Calculated properties

Calculations on the Ta-V-Ni-Ir compound TaVNiIr in Pmmm, No. 47 with r²SCAN yield a Ta 5d PDOS at EF (states/eV/Ta atom) of 0.50, a V 3d PDOS at EF (states/eV/V atom) of 0.93, a Ni 3d PDOS at EF (states/eV/Ni atom) of 0.33 and an Ir 5d PDOS at EF (states/eV/Ir atom) of 0.27. With r²SCAN, we obtain for the Sc-Mg-Zr-Zn compound ScMgZrZn in P4mm, No. 99 a Sc 3d PDOS at EF (states/eV/Sc atom) of 0.71, a Zr 4d PDOS at EF (states/eV/Zr atom) of 0.79 and a Zn 3d PDOS at EF (states/eV/Zn atom) of 0.008. With r²SCAN, we obtain for the Ta-Cr-Ga compound TaCrGa in Imma, No. 74 a Ta 5d PDOS at EF (states/eV/Ta atom) of 0.83, a Cr 3d PDOS at EF (states/eV/Cr atom) of 0.67, a Ga 4s PDOS at EF (states/eV/Ga atom) of 0.011 and a Ga 4p PDOS at EF (states/eV/Ga atom) of 0.13. With r²SCAN, we obtain for the Ca-Al-Sn compound CaAlSn in Pnma, No. 62 a Ca 3d PDOS at EF (states/eV/Ca atom) of 0.40, an Al 3p PDOS at EF (states/eV/Al atom) of 0.31, a Sn 5s PDOS at EF (states/eV/Sn atom) of 0.053 and a Sn 5p PDOS at EF (states/eV/Sn atom) of 0.17. With r²SCAN, we obtain for the copper cobalt tin sulfide CuCo₃Sn₂S₈ in Imm2, No. 44 a Cu 3d PDOS at EF (states/eV/Cu atom) of 0.076, a Co 3d PDOS at EF (states/eV/Co atom) of 0.33, a Sn 5s PDOS at EF (states/eV/Sn atom) of 0.010, a Sn 5p PDOS at EF (states/eV/Sn atom) of 0.013 and a S 3p PDOS at EF (states/eV/S atom) of 0.056. With r²SCAN, we obtain for BaAuGa2 in R-3m a Ba 5d PDOS at EF (states/eV/Ba atom) of 0.79, an Au 5d PDOS at EF (states/eV/Au atom) of 0.14, a Ga 4s PDOS at EF (states/eV/Ga atom) of 0.070 and a Ga 4p PDOS at EF (states/eV/Ga atom) of 0.72. Calculations on the Mg-Ag-Zn compound MgAg₆Zn₂ in C2/c, No. 15 with r²SCAN yield an Ag 4d PDOS at EF (states/eV/Ag atom) of 0.035 and a Zn 3d PDOS at EF (states/eV/Zn atom) of 0.004. With r²SCAN, we obtain for Ni3Pd4 in C2/m a Ni 3d PDOS at EF (states/eV/Ni atom) of 1.24 and a Pd 4d PDOS at EF (states/eV/Pd atom) of 0.66. Calculations on GeTe₂ in Ibam, No. 72 with r2SCAN+rVV10 yield a Ge 4s PDOS at EF (states/eV/Ge atom) of 0.018, a Ge 4p PDOS at EF (states/eV/Ge atom) of 0.006, a Te 5s PDOS at EF (states/eV/Te atom) of 0.001 and a Te 5p PDOS at EF (states/eV/Te atom) of 0.18. Calculations on the yttrium manganese germanide YMn₄Ge₆ in I4̄2m, No. 121 with r²SCAN yield an Y 4d PDOS at EF (states/eV/Y atom) of 0.20, a Mn 3d PDOS at EF (states/eV/Mn atom) of 0.49, a Ge 4s PDOS at EF (states/eV/Ge atom) of 0.020 and a Ge 4p PDOS at EF (states/eV/Ge atom) of 0.15. Calculations on the iron arsenide Fe₅As in Cmmm, No. 65 with r²SCAN yield a Fe 3d PDOS at EF (states/eV/Fe atom) of 0.64, an As 4s PDOS at EF (states/eV/As atom) of 0.034 and an As 4p PDOS at EF (states/eV/As atom) of 0.31. Calculations on the vanadium iron phosphide V₅Fe₄P₄ in I4/m, No. 87 with r²SCAN yield a V 3d PDOS at EF (states/eV/V atom) of 0.58, a Fe 3d PDOS at EF (states/eV/Fe atom) of 0.52 and a P 3p PDOS at EF (states/eV/P atom) of 0.045. With r²SCAN, we obtain for Pd6Cu2Au in Fmmm a Pd 4d PDOS at EF (states/eV/Pd atom) of 1.09, a Cu 3d PDOS at EF (states/eV/Cu atom) of 0.27 and an Au 5d PDOS at EF (states/eV/Au atom) of 0.43. With r²SCAN, we obtain for the lithium yttrium copper arsenide LiYCu₂As₂ in P3̄m1, No. 164 an Y 4d PDOS at EF (states/eV/Y atom) of 0.12, a Cu 3d PDOS at EF (states/eV/Cu atom) of 0.021, an As 4s PDOS at EF (states/eV/As atom) of 0.001 and an As 4p PDOS at EF (states/eV/As atom) of 0.051. With r²SCAN, we obtain for the magnesium bismuth selenide Mg₂BiSe in R3̄m, No. 166 a Bi 6s PDOS at EF (states/eV/Bi atom) of 0.011, a Bi 6p PDOS at EF (states/eV/Bi atom) of 0.82 and a Se 4p PDOS at EF (states/eV/Se atom) of 0.016. With r²SCAN, we obtain for Ba3Al5 in P63/mmc a Ba 5d PDOS at EF (states/eV/Ba atom) of 0.43 and an Al 3p PDOS at EF (states/eV/Al atom) of 0.34.